First-principles data

monoclinic Lu2O2(SO4) (C2/c) | DFT-PBE | volume of the conventional unit cell (36 atoms) 418.0 Å³
monoclinic ordered Mg0.125Zn0.875O (C2/m) | DFT-PBEsol | unit-cell volume (32 atoms) 310.7 Å³ | volume per atom 9.709 Å³
LuWO4 (P2/c) | BEEF-vdW | unit cell volume (12 atoms) 148.7 Å³ | volume per atom 12.40 Å³
monoclinic ordered PtS0.5SeTe0.5 (P21) | r2SCAN+rVV10 | unit-cell volume (12 atoms) 285.4 Å³